Calculated properties

InAu2Al (P4/mmm) | PBEsol | min. optical phonon freq. at Γ (imag. as negative) 35.63 cm-1